Computed values

| formula | space group | case | method | remark | result |
|---|---|---|---|---|---|
| Ru2ErP2 | I4/mmm | - | DFT (r2SCAN) | - | ε1 at 633 nm 4.4; ε2 at 633 nm 14 |
| C12H22BN | P21 | - | r²SCAN+rVV10 | - | energy above the convex hull 146 meV/atom; cohesive energy of the solid 4.43 eV/atom; mass density 1.21 g cm⁻³ |
| ScZn4Ga | P6/mmm | - | DFT (r2SCAN) | - | ε1 at 633 nm -10; ε2 at 633 nm 23 |
| CdBaK2As2 | Pmc21 | - | r²SCAN+rVV10 | - | energy above the convex hull 0.0 meV/atom; cohesive energy of the solid 2.73 eV/atom; mass density 4.39 g cm⁻³ |
| LiRh2Zr | P4/mmm | +2.4% shear, axes [110] and [001] | hybrid DFT (HSE06) | - | calculated band gap 0.00 eV |
| Ir2Mg2Si3 | C2/m | - | DFT (r2SCAN) | - | C46 -8.0 GPa |
| Zn3Fe2Zr3 | P-62m | - | r²SCAN + SOC | - | MCA constant -0.71 MJ/m³; E_MCA -0.30 meV per magnetic atom; spin magnetization 0.27 T |
| FeRu3Pt4 | I4/mmm | - | MACE-MPA-0 (machine-learned potential) | not the ground state | bulk modulus B0 281 GPa |
| Ca2Zn15In2 | R-3m | - | DFT (r2SCAN) | metallic, and in good metals electrons carry most of the heat | ratio of bulk modulus to shear modulus 1.60; longitudinal speed of sound 4.53 km s⁻¹; shear sound velocity 2.65 km s⁻¹; average elastic wave velocity vm 2.93 km s⁻¹; T_Debye 341 K; minimum lattice thermal conductivity κ_min 0.83 W m-1 K-1 |
| marrite (PbAgAsS3) | - | (001) facet, 10.9-Å-thick slab | DFT (r2SCAN) | - | surface electron affinity (EA) 3.71 eV |
| Ra2PBr | R-3m | - | r²SCAN+rVV10 | - | electron effective mass mn* (density of states) 1.1 m0; conduction band effective density of states Nc at 300 K 3.1e+19 per cm³; gap to the next-higher conduction band 1.94 eV; hole effective mass 6.6 m0; hole DOS mass mdh 14 m0; Nv at 300 K 1.3e+21 per cm³ |
| In5CuSe4S4 | P-42m | - | HSE06 + SOC | - | intrinsic Seebeck coefficient along the a axis at 900 K -663 μV/K; intrinsic c-axis thermopower at 900 K -688 μV/K |
| zinc-blende ZnS | F-43m | nearest-neighbor V_{S}–V_{S} pair | hybrid DFT (HSE06) | - | association energy (Fermi level at the valence band maximum, isolated defects minus complex) -1.68 eV; association energy (Fermi level in the middle of the gap, isolated defects minus complex) 0.35 eV; association energy (Fermi level at the conduction band minimum, isolated defects minus complex) 0.33 eV; association energy (neutral pair from neutral constituents, isolated defects minus complex) 0.35 eV |
| NpScNa2Te4 | P2/m | - | r²SCAN+rVV10 | - | mean atoms-in-molecules (AIM) basin volume for Na 10.1 Å³; mean atoms-in-molecules (AIM) basin volume for Sc 12.3 Å³; mean atoms-in-molecules (AIM) basin volume for Np 23.2 Å³; mean atoms-in-molecules (AIM) basin volume for Te 47.3 Å³ |
| Cu5La2Si3 | Ibam | - | DFT (r2SCAN) | - | intraband plasma frequency 3.33 eV; √⟨v_F²⟩ 3.78 ×10⁵ m/s; ρ0λ product 18.6 ×10⁻¹⁶ Ω m²; lowest Drude plasma frequency 3.24 eV; maximum plasma energy ħω_p 3.45 eV; ρλ along the most favorable axis 17.8 ×10⁻¹⁶ Ω m² |
| SnYF7 | P21/c | Sn_{i} | r²SCAN with HSE06 band edges | further charges may be stable | zero-phonon line (ZPL) for hole capture at q = 0 4.71 eV; relaxation energy E_rel (hole capture, initial charge 0) 1.75 eV; mean phonon energy ħω for hole capture at q = 0 40 meV; lower limit of the Huang-Rhys parameter for hole capture at q = 0 44.4; classical activation energy for non-radiative capture of a hole by the defect with charge 0 1.25 eV; luminescence peak if a centre of charge 0 captures a hole radiatively 2.96 eV |
| BiAuEu | P63/mmc | - | DFT (r2SCAN) | - | formation enthalpy -0.82 eV/atom |
| Mg2CuO3 | C2/m | temperature: 600 K | DFT (r2SCAN) | - | κL,a 8.6 W m-1 K-1; phonon thermal conductivity along b 8.4 W m-1 K-1; lattice thermal conductivity along [001] 7.5 W m-1 K-1 |
| Al9Ir3Gd2 | Cmcm | - | DFT (r2SCAN) | - | partial DOS of Gd 5d states at EF per eV and Gd atom 0.57; partial DOS of Gd 4f states at EF per eV and Gd atom 0.029; partial DOS of Ir 5d states at EF per eV and Ir atom 0.27; partial DOS of Al 3p states at EF per eV and Al atom 0.20 |
| Ga2SiSe(110) | I-42d | outermost layer Ga, subsurface SiSe | DFT (r2SCAN) | - | offset of the empty surface band minimum below the bulk CBM 0.25 eV; mean in-plane tensile surface stress 0.6 N/m |
| AgSnTeO6 | C2/c | - | DFT (r2SCAN) | - | maximum phonon wavenumber 695 cm⁻¹; highest Γ-point LO phonon wavenumber 692 cm⁻¹; average phonon frequency 370 cm⁻¹; Debye temperature from the mean phonon frequency 709 K; largest phonon band gap 65 cm⁻¹; energy of zero-point lattice vibrations 68.7 meV/atom |
| Sn2SrAs2 | R-3m | n-type conduction | HSE06 + SOC | - | S at carrier concentration 1e+18 cm⁻³ and T = 900 K -82 μV/K; S at carrier concentration 1e+19 cm⁻³ and T = 900 K -103 μV/K; S at carrier concentration 1e+20 cm⁻³ and T = 900 K -191 μV/K; S at carrier concentration 1e+21 cm⁻³ and T = 900 K -94 μV/K |
| Ga4Ta3HfSb4 | I4mm | - | OFR2 | - | atomic volume 19.2 Å3/atom |
| Lu2SrSe4 | Pnma | - | r²SCAN+rVV10 | - | atomic volume 26.3 Å3/atom |